Simulation summary

r2SCAN run on Sr2Ir4Ga3Sn (P-4m2, No. 115) finished: calculated band gap with spin-orbit coupling = 0.00 eV
r2SCAN run on B2 ruthenium monoaluminide finished: electron phonon coupling lambda = 0.38, three lowest branches share of lambda = 86 %, superconducting temperature = 0.25 K, superconducting temperature anisotropic = 0.34 K, superconducting temperature by McMillan's formula = 0.28 K, superconducting temperature by Allen and Dynes formula = 0.28 K
r²SCAN+rVV10 run on Ac3InS6 (Cmc21) finished: bulk modulus = 58 GPa
r2SCAN run on V4W3Al (Pmmm, No. 47) finished: field gradient Vzz (Al) = 1.06 ×10²¹ V/m², field gradient's asymmetry (Al) = 0.50, quadrupole coupling size (Al) = 3.76 MHz, highest NQR line (Al) = 1.08 MHz
mBEEF run on Li2Ni3Si (R-3m, No. 166) finished: density of states within about 0.2 eV of the Fermi level = 0.414 states/eV per atom
PBEsol run on Ru3CuCo3 (R3m, No. 160) finished: density of states within about 0.2 eV of the Fermi level = 1.210 states/eV per atom, spin polarisation near the Fermi level = -14.18 %, largest spin moment on one atom = 1.489 μB
HSE06 run on SrHg5P4 (P-3m1, No. 164) finished: density of states within about 0.2 eV of the Fermi level = 0.165 states/eV per atom
r2SCAN run on Cu3AsSe2S2 (C2, No. 5), (001)-oriented surface, terminated by half a layer of Cu over Se finished: work function = 4.82 eV
rVV10 run on Ti2SSe2Te (P3m1, No. 156) finished: lowest optical phonon at the zone centre (negative if imaginary) = 27.10 cm⁻¹
r2SCAN run on YAu3Zn2 (P6_3/mmc, No. 194) finished: unscreened plasma energy of free electrons = 5.57 eV, lowest plasmon = 11.79 eV, plasmonic quality −ε1/ε2 at 633 nm = 0.78, sunlight absorbed by an opaque piece = 30 %, daylight through a 10 nm film = 30 %, width of hyperbolic range = 0.00 eV
r2SCAN run on YIr2AlB (Cmcm, No. 63) finished: resistivity times mean free path along worst axis = 33.9 ×10⁻¹⁶ Ω m²
r²SCAN+rVV10 run on Hg2CdTe2S (Cmc21) finished: bulk over shear modulus = 3.54, longitudinal sound speed = 3.06 km/s, transverse sound speed = 1.38 km/s, mean sound speed = 1.56 km/s, Debye temperature = 148 K, minimum lattice thermal conductivity = 0.33 W/(m K)
r2SCAN run on Ba2RhAg (Amm2, No. 38) finished: mean Bader basin volume (Ba) = 30.7 Å³, mean Bader basin volume (Rh) = 34.1 Å³, mean Bader basin volume (Ag) = 31.2 Å³
r2SCAN run on La2Ag4InAl3 (P-4m2, No. 115) finished: mean Bader charge (La) = 1.55 e, mean Bader charge (Ag) = -1.37 e, mean Bader charge (In) = -0.06 e, mean Bader charge (Al) = 0.82 e
r²SCAN+rVV10 run on KSrScBr6 (P-31c) finished: field gradient Vzz (K) = 0.173 ×10²¹ V/m², field gradient's asymmetry (K) = 0.00, quadrupole coupling size (K) = 0.253 MHz, highest NQR line (K) = 0.126 MHz, field gradient Vzz (Sr) = 2.42 ×10²¹ V/m², field gradient's asymmetry (Sr) = 0.00
PBEsol+DMFT at 600 K with a fixed double counting run on VPd2Cu (I4/mmm, No. 139), double counting: fixed, bands: pbesol, kelvin: 600 finished: magnetic ions' share of the states at the poorer edge of the gap by DMFT, taken as 0 if there is no gap or a wide band sets it = 0.00 %